Computed values

According to DFT-PBE, B₂CsNbO₆ in #31 has a unit-cell volume of 307.2 Å³ and a number of formula units Z of 2. According to DFT-r2SCAN, AlF₅LiTl in #9 has a conventional cell volume (32 atoms) of 437.4 Å³ and a volume per atom of 13.67 Å³. At the DFT-HSE06 level, chalcopyrite AgGaSe₂ in #122 shows a unit cell volume of 402.1 Å³, a number of atoms in the cell of 16 and a volume per atom of 25.13 Å³. At the DFT-r2SCAN level, As₂B₅Sb₃ in #44 shows a volume of the unit cell of 325.3 Å³, a number of formula units Z of 2 and a volume per atom of 16.26 Å³. According to PET-OMat-S (machine-learned potential), BaCoOS in #11 has a unit cell volume of 161.8 Å³ and a number of atoms in the cell of 8. According to DFT-r2SCAN, Ag₄GeSiTe₆ in #8 has a unit cell volume of 743.3 Å³ and a number of atoms in the cell of 24. At the optB86b-vdW level, cubic Br₄Ti shows a volume of the unit cell (40 atoms) of 1370 Å³. According to SevenNet-l3i5 (machine-learned potential), BrCsO₄ in #141 has a unit cell volume of 528.3 Å³ and a number of atoms in the cell of 24. At the MACE-MPA-0 (machine-learned potential) level, AlAs₂GaInSb in #5 shows a unit cell volume of 657.7 Å³ and a number of formula units Z of 4. At the DFT-r2SCAN level, UPuO4 in P4/mmm shows a volume of the unit cell of 79.38 Å³ and a number of formula units Z of 1. At the r2SCAN+D3(BJ) level, BaKNaSn in #216 shows a volume of the unit cell of 557.7 Å³ and a number of formula units Z of 4. At the r2SCAN+rVV10 level, NiAlO3 in R-3 shows a conventional cell volume (hexagonal axes) of 262.3 Å³ and a number of atoms in the cell of 30. At the DFT-r2SCAN level, AuCu3-type LaSn₃ shows a unit cell volume of 110.5 Å³ and a number of formula units Z of 1. At the DFT-PBEsol level, Al₅Rh₄Ru in #123 shows a unit cell volume of 131.2 Å³ and a number of formula units Z of 1. According to DFT-PBEsol, AlCuGa in #166 has a cell volume (hexagonal axes, Z = 6) of 283.9 Å³. According to r2SCAN+rVV10, Mg₃O₂Se in #193 has a volume of the conventional unit cell (12 atoms) of 211.7 Å³ and a volume per atom of 17.64 Å³. According to SevenNet-l3i5 (machine-learned potential), Pt₂Si₂TiZr in #115 has a volume of the conventional unit cell of 109.5 Å³ and a number of formula units Z of 1. According to MACE-MPA-0 (machine-learned potential), Mn₂MoNiO₆ in #146 has a unit cell volume (hexagonal axes) of 341.3 Å³, a number of atoms in the cell of 30 and a volume per atom of 11.38 Å³. According to DFT-PBEsol, Mg₂O₅Zn₃ in #8 has a conventional cell volume of 237.0 Å³ and a number of formula units Z of 2. According to r2SCAN+U, Cu₃Ge₂O₁₂Os₂ in #201 has a unit cell volume of 385.3 Å³, a number of formula units Z of 2 and a volume per atom of 10.14 Å³. At the SCAN+rVV10 level, Ti3Pt3Pb2Si in P3m1 shows a cell volume V (Z = 1) of 169.6 Å³. According to DFT-r2SCAN, B₄CTc₃ in #187 has a unit cell volume of 73.20 Å³ and a number of atoms in the cell of 8. According to HISS, C₄HfSiTa₂ in #156 has a cell volume V (Z = 1) of 106.9 Å³. At the DFT-r2SCAN level, Be₂N₆Si₃Zn in #8 shows a unit cell volume of 216.5 Å³, a number of formula units Z of 2 and a volume per atom of 9.020 Å³. According to r2SCAN+rVV10, AlMo₂Rh in #123 has a unit-cell volume (Z = 1) of 58.67 Å³ and a volume per atom of 14.67 Å³. According to DFT-r2SCAN, CaIn₂N₄Sn in #121 has a unit-cell volume of 256.5 Å³, a number of formula units Z of 2 and a volume per atom of 16.03 Å³. According to DFT-r2SCAN, Y2Al25N27 in Imm2 has a unit cell volume (Z = 2) of 1182 Å³. At the r2SCAN+rVV10 level, SnPtS4 in C2/m shows a unit-cell volume of 255.3 Å³, a number of formula units Z of 2 and a volume per atom of 21.28 Å³. According to r2SCAN+SOC, PtTi₄Zn in #65 has a volume of the unit cell of 190.9 Å³ and a number of atoms in the cell of 12. At the DFT-r2SCAN level, Cu₂GeTe₃ in #44 shows a unit cell volume of 321.7 Å³ and a number of formula units Z of 2. According to r2SCAN+U+rVV10, BrF₄FeHg in #12 has a cell volume V of 525.6 Å³ and a number of formula units Z of 4. According to DFT-r2SCAN, IrK₃Rh₂Se₆ in #12 has a cell volume V (24 atoms) of 549.1 Å³.